DFT results

Q: What does GLLB-SC give for Zn4AlGaO7 [P63/mmc]?
A: The calculated smallest direct gap is 3.095 eV.

Task: estimate the DFT (r2SCAN) result for the calcium niobium oxide Ca2Nb2O7 [P-1, #2] (calculated at 300 K).
Answer: frequency below which heat is carried in 100 nm grains (50%) 66 cm-1 and frequency below which heat is carried in 100 nm grains (90%) 285 cm-1

Q: What does DFT (r2SCAN) give for La2YAl2 intermetallic [P4/mbm, #127]?
A: The unscreened plasma energy of free electrons is 2.55 eV, the lowest plasmon is 11.88 eV, the plasmonic quality −ε1/ε2 at 633 nm is 0.02, the sunlight absorbed by an opaque piece is 42 %, the daylight through a 10 nm film is 31 % and the width of hyperbolic range is 0.00 eV.

Task: estimate the DFT (r2SCAN) result for TiNi4Ga [C2/m].
Answer: shear modulus 68.6 GPa, Young's modulus 184 GPa, Poisson ratio 0.34, density 8.34 g/cm³, hydrostatic bulk modulus 194 GPa and universal anisotropy index 1.5

Q: What does DFT (r2SCAN) give for Sc4AsS2 [Cmcm, #63]?
A: The states at the Fermi level is 0.54 per eV per atom.

Q: What does r2SCAN+rVV10 give for BaCu3Te3 [P63/m]?
A: The field gradient Vzz (Ba) is -3.85 ×10²¹ V/m², the field gradient's asymmetry (Ba) is 0.00, the quadrupole coupling size (Ba) is 22.0 MHz, the highest NQR line (Ba) is 11.0 MHz, the field gradient Vzz (Cu) is 0.60 ×10²¹ V/m² and the field gradient's asymmetry (Cu) is 0.89.

Q: What does DFT (r2SCAN) give for ZnIr2S4 [Fd-3m]?
A: The cohesive energy with spin-orbit coupling is 4.35 eV/atom.

Task: estimate the DFT (r2SCAN) result for a random alloy of Ti0.5Ta0.5C [Fm-3m].
Answer: volume 11 Å³/atom

Task: estimate the DFT (r2SCAN) result for ZrBe intermetallic [Cmcm, #63].
Answer: elastic constant (C11) 149 GPa, elastic constant (C12) 72.7 GPa, elastic constant (C13) 87.5 GPa, elastic constant (C22) 183 GPa, elastic constant (C23) 68.1 GPa and elastic constant (C33) 192 GPa

Task: estimate the r2SCAN+rVV10 result for AgAlTeSe [Cc, #9].
Answer: elastic constant (C46) -1.5 GPa

Task: estimate the r2SCAN+D3(BJ)-ATM result for the vanadium chloride VCl2 [C2/m, #12] (+1.5% [010]/[001] shear strain).
Answer: magnetic moment 0.0 μB/atom

Q: What does DFT (PBEsol) give for zinc-blende AlAs [F-43m]?
A: The isotropic shear modulus is 39.7 GPa, the isotropic Young's modulus is 101 GPa, the isotropic Poisson's ratio is 0.268, the elastic constant C11 is 108 GPa, the elastic constant C12 is 54.2 GPa and the elastic constant C13 is 54.2 GPa.
Experimentally, it has a shear modulus of 42.4 GPa, a Young's modulus of 116 GPa, a Poisson's ratio of 0.26 (zincblende), a C11 of 119.9 GPa (zincblende) and a C12 of 57.5 GPa (zincblende).

Task: estimate the DFT (r2SCAN) result for antiperovskite Sr3SnO [Pm-3m, #221] (ε_biax = +1.2% in the (001) plane).
Answer: lowest optical phonon at the zone centre (negative if imaginary) 79.63 cm⁻¹

Task: estimate the DFT (r2SCAN) result for C26H34N2O4 [P-1, #2].
Answer: r2SCAN gap without the coupling 2.29 eV

Task: estimate the LDA against the same mixture relaxed again result for the hafnium zirconium nitride HfZr5N6 [C2/m, #12] (compare: mixture).
Answer: energy in LDA above the mixture of its competing phases 10 meV per atom

Q: What does DFT (r2SCAN) give for WRu2Cu intermetallic [P4/mmm, #123]?
A: The density of states within about 0.2 eV of the Fermi level is 1.157 states/eV per atom, the mean Fermi velocity is 3.866 10⁵ m/s, the Drude plasma energy (mean over directions) is 6.560 eV, the Drude plasma energy (in the basal plane) is 7.170 eV, the Drude plasma energy (along c) is 5.128 eV and the resistivity times mean free path, ρλ (mean over directions) is 5.604 10⁻¹⁶ Ω m².

Q: What does DFT (r2SCAN) give for the indium scandium aluminum nitride InScAl3N5 [R3m, #160] (uniaxial [0001] strain of +2.4%, laterally clamped) (remark: without LO-TO splitting)?
A: The highest zone-center phonon is 796 cm-1.

Q: What does r2SCAN-L give for the beryllium cadmium telluride BeCd6Te7 [R3, #146]?
A: The electron effective mass is 0.11 m_e.

Task: estimate the DFT (r2SCAN) result for Hf2Fe2CoRhAl2 [P-4m2, #115].
Answer: field gradient Vzz (Hf) 3.09 ×10²¹ V/m², field gradient's asymmetry (Hf) 0.91, quadrupole coupling size (Hf) 252 MHz, highest NQR line (Hf) 49.2 MHz, field gradient Vzz (Co) -0.58 ×10²¹ V/m² and field gradient's asymmetry (Co) 0.00

Task: estimate the r2SCAN+D3(BJ)-ATM result for the (100) surface of RbNa2SbO4 [I-42m] (14.9 Å film).
Answer: surface electron affinity 3.6 eV

Task: estimate the r2SCAN with HSE06 band edges result for an interstitial H atom in AuOF [R-3, #148].
Answer: transition level above valence band (+1/0) 1.75 eV and transition level below conduction band (+1/0) 1.48 eV

Task: estimate the r2SCAN+rVV10 with HSE06 band edges result for Nd on Pt's site in Rb2PtCl6 [Fm-3m].
Answer: zero phonon line (electron capture at charge 0) 2.05 eV, relaxation energy (electron capture at charge 0) 1.18 eV, mean phonon energy (electron capture at charge 0) 21 meV, lower bound on the Huang Rhys factor (electron capture at charge 0) 56.8, classical barrier to nonradiative capture (electron capture at charge 0) 0.16 eV and emission peak if radiative (electron capture at charge 0) 0.88 eV

Task: estimate the DFT (r2SCAN) result for Ca3La2Y2 intermetallic [Cmmm, #65].
Answer: magnetic moment 0.0 μB/atom

Task: estimate the hybrid DFT (HSE06) result for the barium manganese tin antimonide BaMnSnSb [Cmcm, #63].
Answer: magnetic moment 1.1 μB/atom

Q: What does Stillinger-Weber (force field) give for the cadmium zinc telluride CdZn2Te3 [P3m1, #156]?
A: The volume is 30 Å³/atom.

Task: estimate the HSE06+BSE result for wurtzite BeO [P63mc].
Answer: binding energy of the lowest direct exciton 0.820 eV, energy of the lowest bright exciton 8.714 eV and refractive index at 589 nm with excitons 1.726
In experiments on it, the exciton binding energy is 175 meV (wurtzite) and the refractive index is 1.719 (bromellite (wurtzite type), at 589 nm).

Q: What does DFT (r2SCAN) give for Co5NiIr6 intermetallic [Immm, #71]?
A: The highest NQR line (Ni) is 0.853 MHz.

Q: What does DFT (r2SCAN) give for Sr2SiCN4 [C2/m, #12] (ε_biax = -0.8% in the (001) plane)?
A: The calculated smallest direct gap is 1.886 eV.

Task: estimate the DFT (r2SCAN) result for the (11-20) face of barium hafnium oxide Ba4HfO6 [R-3c, #167] (terminated by 2 Ba over 2 O).
Answer: outer atoms move out from slab middle (Ba) -0.20 Å

Q: What does DFT (r2SCAN) give for Sc3SiSe2 [C2/c, #15]?
A: The rms displacement at 298 K (Sc, a) is 0.085 Å, the rms displacement at 298 K (Sc, b) is 0.084 Å, the rms displacement at 298 K (Sc, c) is 0.086 Å, the rms displacement at 298 K (Si, a) is 0.078 Å, the rms displacement at 298 K (Si, b) is 0.077 Å and the rms displacement at 298 K (Si, c) is 0.078 Å.

Task: estimate the r2SCAN+rVV10 with HSE06 band edges result for Fe3Al2Si4(001) on top of DyCl3(001) (remark: this method failed a lab check: a barrier's change between two metals on one substrate; 4f levels left out).
Answer: electron barrier 0.346 eV and hole barrier 4.44 eV

Task: estimate the r2SCAN with HSE06 band edges result for Bi-site Fe in BiPO4 [P2_1/m, #11] (growth conditions giving the lowest defect formation energy).
Answer: formation energy with Fermi level at valence band top (charge +2) 2.55 eV, formation energy with Fermi level at valence band top (charge 0) 1.55 eV, formation energy with Fermi level at valence band top (charge -1) 4.29 eV, formation energy with Fermi level at valence band top (charge -2) 9.15 eV and formation energy with Fermi level at valence band top (charge -3) 14.64 eV